Simulation summary

According to DFT-HSE06, F7Li2Rb2Sr (#12) has a theoretical band gap of 0.93 eV.
At the r2SCAN+U level, Ba3Fe2HfO9 (#164) shows a site moments (Fe) of 3.58 μB.
At the r2SCAN+rVV10 level, C7H7NO6Zn (C2/c) shows a mean on site force constant (N) of 626 N/m, a mean on site force constant (H) of 246 N/m, a mean on site force constant (Zn) of 143 N/m, a mean on site force constant (C) of 822 N/m and a mean on site force constant (O) of 466 N/m.
At the DFT-r2SCAN level, AuCa5Ga4 (#123) shows a bulk modulus of 45 GPa.
At the r2SCAN+rVV10 level, KBi(C2O4)2·5H2O (Fdd2) shows a mean Bader basin volume (K) of 19.8 Å³, a mean Bader basin volume (Bi) of 16.4 Å³, a mean Bader basin volume (H) of 2.0 Å³, a mean Bader basin volume (C) of 4.8 Å³ and a mean Bader basin volume (O) of 17.1 Å³.
At the r2SCAN+U level, γ-CoO6V2(100) surface (terminated by 2 O over O, 2 V and 2 O) shows a moment within spheres of topmost atoms (Co) of 2.51 μB.
At the DFT-HSE06 level, BaCaS2 (#194) shows a theoretical smallest direct gap of 3.687 eV.
At the r2SCAN+rVV10 level, MoSe4Te4W3 (#156) shows a bulk over shear modulus of 1.33, a longitudinal sound speed of 3.23 km/s, a transverse sound speed of 1.98 km/s, a mean sound speed of 2.19 km/s, a Debye temperature of 229 K and a minimum lattice thermal conductivity of 0.49 W/(m K).
According to r2SCAN + SOC, hole transport in B2Ba2MgS6 (#12) has a Seebeck coefficient at 300 K (doping 1e+18 per cm³) of 585 μV/K, a Seebeck coefficient at 300 K (doping 1e+19 per cm³) of 387 μV/K, a Seebeck coefficient at 300 K (doping 1e+20 per cm³) of 193 μV/K and a Seebeck coefficient at 300 K (doping 1e+21 per cm³) of 46 μV/K.
At the DFT-r2SCAN level, AlCaSr2 (#123) shows an energy of formation of -0.07 eV per atom.
According to DFT-r2SCAN, Pd2P (Cmc21) has a density of 9.207 g/cm³, a mean distance to the nearest neighbour of 2.385 Å, a lattice constant a of 3.333 Å, a lattice constant b of 16.70 Å, a lattice constant c of 6.321 Å and a mean distance from the P site to its first shell of neighbours of 2.577 Å.
At the r2SCAN+U+rVV10 level, CaI12Mn5 (#12) shows an energy above hull of 7 meV/atom, a density of 4.85 g/cm³ and a formation energy with spin-orbit coupling of -0.990 eV/atom.